* CaAl2As2 (space group P63/mmc): DFT (r2SCAN) C33 122.7 GPa, C44 41.44 GPa, Hill-averaged Poisson ratio 0.215, longitudinal sound speed in the polycrystalline material 5.992 km s⁻¹, isotropic aggregate VS 3.611 km s⁻¹, ΘD (elastic) 416.4 K
* Y2Co2B2C (space group C2/m): DFT (r2SCAN) average atomic basin volume of yttrium from Bader analysis 14.2 Å3, average atomic basin volume of cobalt from Bader analysis 12.1 Å3, average atomic basin volume of boron from Bader analysis 13.5 Å3, average atomic basin volume of carbon from Bader analysis 12.1 Å3
* yttrium sesquisulfide (space group Pnma): DFT (r2SCAN) energy above hull (E_hull) 17 meV per atom, E_coh 5.81 eV per atom, density 4.20 g/cm^3 [measured: Y2S3 (P21/m): cohesive energy = 5.91 eV per atom (heats of formation); Y2S3 (monoclinic, P21/m): density = 3.91 g/cm³]
* Pd2Au3Zn4 intermetallic (space group C2/m): DFT (r2SCAN) intensity reflection coefficient at 450 nm 43 %, intensity reflection coefficient at 550 nm 74 %, intensity reflection coefficient at 633 nm 78 %, intensity reflection coefficient at 650 nm 78 %
* C6H20N6O8Pt (space group P-1): hybrid DFT (HSE06) theoretical smallest valence-to-conduction band separation at the same k-point 4.77 eV, theoretical energy gap including spin-orbit interaction 4.70 eV, theoretical minimum direct band gap with spin-orbit coupling 4.70 eV
* silver bismuth aluminum sulfide Ag2BiAlS4 (space group Pmn21): DFT (r2SCAN) Fröhlich coupling constant α for electrons 1.07, polaron binding energy for electrons 32 meV, polaron effective mass m*p (electron) 0.65 mₑ, hole–LO-phonon Fröhlich coupling αh 1.29, binding energy of the hole polaron 40 meV, m_pol (holes) 0.99 mₑ
* barium yttrium silver telluride BaYAgTe3 (space group Cmcm): r²SCAN and r²SCAN+rVV10 high-frequency dielectric constant ε∞ 7.88, ε_ion 7.61, refractive index 2.81, birefringence 0.151, normal-incidence reflectance below the band gap 0.225, αe 32.0 Å³ per formula unit
* strontium iron molybdenum oxide Sr4FeMoO8 (space group C2/m): r²SCAN+U 11 component of the elastic stiffness tensor in Voigt notation 215 GPa, 12 component of the elastic stiffness tensor in Voigt notation 88.2 GPa, 13 component of the elastic stiffness tensor in Voigt notation 91.0 GPa, 22 component of the elastic stiffness tensor in Voigt notation 230 GPa, 23 component of the elastic stiffness tensor in Voigt notation 90.0 GPa, 33 component of the elastic stiffness tensor in Voigt notation 214 GPa
* rubidium lead cadmium selenide Rb2PbCd2Se4 (space group C2/m): hybrid DFT (HSE06) (remark: doubtful) hole conductivity effective mass (directional harmonic mean) 0.966 mₑ
* neodymium orthoferrite perovskite: r²SCANh (remark: 4f levels left out) theoretical band-gap energy 3.08 eV [measured: optical gap = 2.06 eV (orthorhombic)]
* Ta2PtSe4S2 (space group C2/m): r²SCAN+rVV10 Ta-site Vzz 11.6 ×10²¹ V/m², EFG asymmetry parameter η at the Ta site 0.90, absolute value of eQV_zz/h at the tantalum nucleus 888 MHz, highest Ta NQR frequency 174 MHz, S-site Vzz 6.77 ×10²¹ V/m², EFG asymmetry parameter η at the S site 0.24
* Fm-3m Al(100) on I-4 Zr3Te(110), fit 3: r²SCAN+rVV10 ideal work of separation 3.51 J m⁻², minimum atom–atom distance between film and substrate 2.63 angstrom, contact potential Vc 0.721 eV